When In7IrVO8 (F-43m) is calculated with r²SCAN+U and HSE06 (remark: signs depend on the cell's orientation), the piezoelectric modulus e14 is -0.41 C m⁻².
When Mg2InWO6 (P1) is calculated with r²SCAN+U and HSE06 (remark: signs depend on the cell's orientation), the piezoelectric modulus e11 is 0.13 C m⁻², the piezoelectric modulus e12 is 0.47 C m⁻², the piezoelectric modulus e13 is 0.18 C m⁻², the piezoelectric modulus e14 is -0.03 C m⁻², the piezoelectric modulus e15 is 0.48 C m⁻² and the piezoelectric modulus e16 is -0.38 C m⁻².